DFT results

In experiments on unstrained SnO (tetragonal, PbO (red) type, P4/nmm), the density is 6.4 g/cm³ (X-ray). SnO (Pmn21, orthorhombic) (-2% biaxial strain in the (001) plane) was studied in r2SCAN+rVV10, where its a-axis lattice constant equals 3.237 angstrom, its b-axis lattice constant equals 5.642 angstrom, its density equals 5.919 g cm⁻³, its average distance from each atom to its closest neighbor equals 2.115 angstrom, its shortest O–X distance (X in the first shell) equals 2.115 angstrom and its maximum first-shell bond length around oxygen equals 2.115 angstrom.

Ca2InSn (P4/mmm, tetragonal) was studied in r²SCAN, where its occupation n_5s per In atom equals 1.6, its In 5s-band center vs. EF (occupied states) equals -5.22 eV, its occupation n_5p per In atom equals 2.7, its In 5p-band center vs. EF (occupied states) equals -1.81 eV, its occupation n_5s per Sn atom equals 1.6 and its Sn 5s-band center vs. EF (occupied states) equals -7.09 eV.

Within r²SCAN, InPO4 (P3121, trigonal) is found to have a formation energy of -2.16 eV atom⁻¹.

SrPbH2O2ClBr (P3m1, trigonal) (2 + 2 superlattice) was studied in GGA-PBEsol, where its average volume per atom equals 18.9 Å^3/atom.